PBEsol predicts that AlIn2Ga5As7Sb in Pm has a cell volume of 399.5 Å³ and a number of formula units Z of 1.

r2SCAN+D3 predicts that Lu2N2(CN2)3 in P6/mmm, no. 191 has a volume of the unit cell (13 atoms) of 183.6 Å³.